r2SCAN+rVV10 gives C6H6LiNO4 (space group P21/c) a field gradient Vzz (Li) of -0.066 ×10²¹ V/m², a field gradient's asymmetry (Li) of 0.43, a quadrupole coupling size (Li) of 0.064 MHz, a highest NQR line (Li) of 0.033 MHz, a field gradient Vzz (N) of 4.03 ×10²¹ V/m² and a field gradient's asymmetry (N) of 0.05.